Computed values

compound, symmetry, functional, remark, result
BiRb₃Se₄, No. 217, BEEF-vdW, -, unit cell volume (16 atoms) 626.9 Å³
UMnRbSe₃, No. 63, r2SCAN+rVV10, -, cell volume (24 atoms) 696.7 Å³
Sc₂LaNC₂, No. 164, HSE06, -, volume of the conventional unit cell 86.81 Å³; number of formula units Z 1
PtNi₅Si₃, No. 38, PBEsol, doubtful: it relaxed to a cell whose proportions differ from the given one's by over 8%, unit cell volume (Z = 2) 208.3 Å³
In₃Mg, No. 59, PBE, -, unit cell volume 206.1 Å³; number of formula units Z 2
cubic V₂AlO₄, -, r²SCAN, -, unit-cell volume 560.6 Å³; number of formula units Z 8
Nb₃TaN₄, No. 25, PBE, -, unit-cell volume 85.81 Å³; number of formula units Z 1
Ti₃SiO₈, No. 5, PBEsol, -, unit cell volume 529.1 Å³; number of atoms in the cell 24
PdAgO2, Pmmm, MACE-MPA-0 (machine-learned potential), -, unit cell volume (Z = 1) 55.83 Å³
AlB2-type magnesium diboride, -, PBEsol, -, unit cell volume (3 atoms) 28.40 Å³
C11b Ni₂Ta, -, PET-OMAD-S (machine-learned potential), -, cell volume (Z = 2) 76.61 Å³; volume per atom 12.77 Å³
ReW2MoSe8, Imm2, r2SCAN+D3(BJ), -, unit-cell volume 491.5 Å³; number of formula units Z 2
In₂SeBr₄, No. 139, rev-vdW-DF2, -, unit cell volume 483.6 Å³; number of atoms in the cell 14
Ag2MgGeTe4, I-42m, r2SCAN+rVV10, -, unit cell volume 503.7 Å³; number of atoms in the cell 16
Ni₂HfSb, No. 194, MACE-MPA-0 (machine-learned potential), -, unit-cell volume (Z = 2) 127.1 Å³; volume per atom 15.89 Å³
NbHfPb₂O₆, No. 87, PBE, -, volume of the unit cell 277.5 Å³; number of atoms in the cell 20
Y₂ONCl, No. 156, r2SCAN+D4, -, cell volume V (Z = 1) 87.50 Å³
Tl₃Pu, No. 221, PET-OMat-S (machine-learned potential), -, cell volume (Z = 1) 111.1 Å³
Sn₄Ge₂Se₃Te₃, No. 10, PET-MAD-S 1.6 (machine-learned potential), -, volume of the unit cell 338.5 Å³; number of atoms in the cell 12
W₅Ta₂, No. 139, PBEsol, -, volume of the conventional unit cell 226.5 Å³; number of atoms in the cell 14
PdAuAgBi, R-3m, MACE-MPA-0 (machine-learned potential), -, "volume of the conventional unit cell (hexagonal axes, 24 atoms) 479.5 Å³"
TiCr2Pt9, P4/mmm, MACE-MPA-0 (machine-learned potential), -, volume of the conventional unit cell (Z = 1) 182.7 Å³
Cr₂BaRb₂O₈, No. 166, r2SCAN+rVV10, -, volume of the unit cell (hexagonal axes) 630.2 Å³; number of atoms in the cell 39
Sc₆ZnS₄, No. 63, r²SCAN, -, unit cell volume 828.5 Å³; number of atoms in the cell 44; volume per atom 18.83 Å³
ZnRhCe, No. 62, r²SCAN, -, unit cell volume 232.8 Å³; number of formula units Z 4
Pt6Cu5Al, Cmmm, r²SCAN, -, unit-cell volume (24 atoms) 325.0 Å³
Nb₂Mg₃O₈, No. 12, r²SCAN, -, cell volume V (26 atoms) 306.3 Å³
ordered Cd₀.₂₅Hg₀.₇₅Te₀.₅Se₀.₅, No. 5, SOGGA, -, cell volume 498.0 Å³; number of atoms in the cell 16
ordered FeSe₀.₅Te₀.₅, No. 187, PBEsol, doubtful, volume of the conventional unit cell 64.39 Å³; number of atoms in the cell 4
epsilon-titanium(II) oxide, -, r2SCAN+U, -, unit cell volume (Z = 3) 62.88 Å³
ordered Hf₀.₅Ti₀.₅SeTe, No. 6, rVV10, -, unit cell volume (6 atoms) 162.0 Å³; volume per atom 27.00 Å³
Fr2BiF6, P-3m1, PBEsol, -, cell volume (9 atoms) 191.9 Å³; volume per atom 21.32 Å³